r²SCAN run on tetragonal ZrTi₃Ge₂ in No. 107 finished: unit cell volume = 208.4 Å³, number of formula units Z = 2, volume per atom = 17.37 Å³
AM05 run on cubic AgLa in No. 221 finished: conventional cell volume (2 atoms) = 52.97 Å³
PBEsol run on RbSrMg4 in F-43m finished: unit cell volume (24 atoms) = 782.2 Å³
PBEsol run on InS in Pnnm finished: cell volume V = 184.8 Å³, number of atoms in the cell = 8
N12 run on tetragonal manganese gallium selenide in No. 82 finished: unit-cell volume (14 atoms) = 341.9 Å³
r²SCAN run on monoclinic BaSr(CO₃)₂ in No. 11 finished: unit-cell volume = 291.8 Å³, number of atoms in the cell = 20, volume per atom = 14.59 Å³
PET-OMat-S (machine-learned potential) run on tetragonal PdAuAgGa in No. 119 finished: cell volume V (Z = 2) = 132.3 Å³
r2SCAN+rVV10 run on rhombohedral TiTa₆W in No. 166 finished: volume of the unit cell (hexagonal axes) = 416.9 Å³, number of atoms in the cell = 24, volume per atom = 17.37 Å³
r²SCAN run on Ca2Pd6Ge3 in P-62m finished: unit cell volume (Z = 1) = 202.1 Å³
PET-OMat-S (machine-learned potential) run on hexagonal diamond silicon in No. 194 finished: unit-cell volume (4 atoms) = 81.68 Å³, volume per atom = 20.42 Å³
MACE-MPA-0 (machine-learned potential) run on rhombohedral RbK₂ScCl₆ in No. 148 finished: unit cell volume (hexagonal axes) = 997.6 Å³, number of atoms in the cell = 30
PBE run on trigonal SnSiGe₂ in No. 156 finished: unit cell volume = 208.6 Å³, number of formula units Z = 2, volume per atom = 26.08 Å³
vdW-DF2 run on orthorhombic Cs₂ZnSn₃Se₈ in No. 19 finished: cell volume V = 2063 Å³, number of atoms in the cell = 56
HSE06 run on PbSnSSe in P21/m finished: unit-cell volume = 221.9 Å³, number of formula units Z = 2
PBEsol run on tetragonal ZrSnTe₄ in No. 82 finished: volume of the unit cell (12 atoms) = 428.2 Å³
r²SCAN run on orthorhombic Sc₂Ir₃Al in No. 65 finished: unit cell volume (Z = 2) = 185.6 Å³